Simulation summary

Sn6Ni4Sc (space group I-42m) by DFT-r2SCAN -> DOS(E_F) (with SOC) 0.50 per eV per atom
Bi5Sn2Sr4 (space group P2/m) by r2SCAN+rVV10 -> DOS(E_F) (with SOC) 0.35 per eV per atom
Bi5InTi3 (space group P6/mmm) by r2SCAN+rVV10 -> DOS(E_F) (with SOC) 0.69 per eV per atom
Bi3PdBa (space group Pmn2_1) by r2SCAN+rVV10 -> DOS(E_F) (with SOC) 0.50 per eV per atom